Simulation summary

Formula  Space group  Theory  Elastic constant (C11) [GPa]  Elastic constant (C12) [GPa]  Elastic constant (C13) [GPa]  Elastic constant (C22) [GPa]  Elastic constant (C23) [GPa]  Elastic constant (C33) [GPa]
SrMgGa2Si  Imm2  r²SCAN  106  34.2  32.3  82.3  34.4  104